CaReO4Cl·2H2O (Cmcm), (130) surface, ending in O (out of ReO4) over ClH2, ReO3 (out of ReO4) and Ca
functional: r²SCAN
change in distance of the outermost O atoms from the slab midplane on relaxation: 0.07 Å

Ba6AgAu2N (R3)
functional: r²SCAN
C$_{11}$: 34.0 GPa
C$_{12}$: 19.0 GPa
C$_{13}$: 16.8 GPa
C$_{33}$: 32.3 GPa
C$_{44}$: 8.6 GPa
C$_{14}$: -0.7 GPa

cadmium sulfide (10$\bar{1}$0) (P6$_{3}$mc)/copper indium diselenide (101) (I$\bar{4}$2d) heterointerface
functional: r2SCAN+rVV10 with HSE06 band edges
valence band offset E$_{v}$(CdS) − E$_{v}$(CuInSe$_{2}$): -1.35 eV
conduction band offset E$_{c}$(CdS) − E$_{c}$(CuInSe$_{2}$): 0.0995 eV
expt.: the interface of CdS with CuInSe2: valence band offset 0.8 eV (CuInSe2's edge is the higher, film, Cu-poor polycrystalline CuInSe2, chemical-bath CdS, S/Se intermixed interface, photoelectron spectroscopy), conduction band offset 0.31 eV (in size, (001) face, CdS on decapped CuInSe2(001), photoemission)

TiWFe$_{2}$Os$_{2}$Al$_{2}$ (I$\bar{4}$2d, #122)
functional: r²SCAN
magnetization M: 0.0 μ_B/atom

Nb3TeBr3Cl4 (P3m1)
functional: r2SCAN+rVV10
electron mass m* in the basal (ab) plane: 5.9 m_0
electron mass parallel to the c-axis: 1.4 m_0

C$_{9}$H$_{14}$Br$_{2}$O$_{2}$ (P$\bar{1}$, #2)
functional: HSE06
calculated bandgap: 6.0 eV

BaCaPtAs$_{2}$ (P2$_{1}$, #4)
functional: r²SCAN
average volume per atom: 26 Å³/atom

LiTlHPO$_{3}$ (C2, #5), Cl replacing O (Cl$_\text{O}$), 4c site (0.15, 0.56, 0.59)
functional: r2SCAN+rVV10 with HSE06 band edges
E(+/-) - E$_{VBM}$: 3.21 eV
E$_{CBM}$ - E(+/-): 1.93 eV